Calculated properties

K2Ba(NO2)4 (C2/m) | r2SCAN | potassium 3p occupation number per atom 6.0 | occupied K 3p band center relative to the valence band maximum -12.44 eV | barium 5p occupation number per atom 6.0 | occupied Ba 5p band center relative to the valence band maximum -10.95 eV | nitrogen 2p occupation number per atom 2.6 | occupied N 2p band center relative to the valence band maximum -6.18 eV
MgHgSn2P4 (I-4), aluminum on the tin site (AlSn), Wyckoff 2b, (x, y, z) = (0, 0, 0.5) | HSE06 | acceptor ionization energy (0/−1) 0.03 eV | (0/−1) acceptor level below the conduction band 1.32 eV